At the r²SCAN+rVV10 level, substitutional iron on the iridium site (next to 8 Ir and 4 Rh) in tetragonal VIr6Rh (space group P4/mmm) (site fraction 1/24) shows a DOS within ~0.4 eV of E_F of 0.851 states/eV per atom, a spin polarization P close to the Fermi level of -1.06 %, a net spin magnetisation per cell of 4.209 μB and a largest local spin magnetic moment μ_spin of 3.239 μB.
According to HISS, rhombohedral Ti3Mo3Sb2 (space group R32) has a DOS within ~0.2 eV of E_F of 0.271 states/eV per atom.
At the r²SCAN level, CaMgGa2 (space group P4/mmm) shows a spectral width of the indefinite-permittivity range of 0.00 eV and an avg. Im ε_inter for λ from 800 to 2500 nm of 37.
At the r²SCAN+rVV10 level, a-Zn–Si–Sn–O (33.3 at.% Zn, 7.6 at.% Si, 3.6 at.% Sn and 55.6 at.% O) (remark: a learned potential made the glass; this method failed its lab check; its conductivities tend to be low) shows an Allen-Feldman thermal conductivity at 100 K of 0.435 W m⁻¹ K⁻¹, an Allen-Feldman thermal conductivity at 150 K of 0.550 W m⁻¹ K⁻¹, an Allen-Feldman thermal conductivity at 200 K of 0.623 W m⁻¹ K⁻¹, an Allen-Feldman thermal conductivity at 250 K of 0.673 W m⁻¹ K⁻¹, an Allen-Feldman thermal conductivity at 400 K of 0.749 W m⁻¹ K⁻¹ and an Allen-Feldman thermal conductivity at 500 K of 0.773 W m⁻¹ K⁻¹.